{"compound": "Mg3NiIr2In3", "space_group": "No. 189", "method": "r2SCAN meta-GGA", "ratio of absorption cross-section to particle volume for a small sphere suspended in water at wavelengths of 400 to 700 nm [μm²/μm³]": 20, "ratio of absorption cross-section to particle volume for a small sphere suspended in water at wavelengths of 700 to 1350 nm [μm²/μm³]": 4.4}
{"compound": "Sc6Ge5", "space_group": "No. 72", "method": "r2SCAN meta-GGA", "ratio of absorption cross-section to particle volume for a small sphere suspended in water at wavelengths of 400 to 700 nm [μm²/μm³]": 15, "ratio of absorption cross-section to particle volume for a small sphere suspended in water at wavelengths of 700 to 1350 nm [μm²/μm³]": 4.9}
{"compound": "La2Au4GaSi3", "space_group": "No. 115", "method": "r2SCAN meta-GGA", "ratio of absorption cross-section to particle volume for a small sphere suspended in water at wavelengths of 400 to 700 nm [μm²/μm³]": 15, "ratio of absorption cross-section to particle volume for a small sphere suspended in water at wavelengths of 700 to 1350 nm [μm²/μm³]": 7.9}
{"compound": "Ca2PtZn", "space_group": "P4/mmm", "method": "r2SCAN meta-GGA", "ratio of absorption cross-section to particle volume for a small sphere suspended in water at wavelengths of 400 to 700 nm [μm²/μm³]": 37, "ratio of absorption cross-section to particle volume for a small sphere suspended in water at wavelengths of 700 to 1350 nm [μm²/μm³]": 5.1}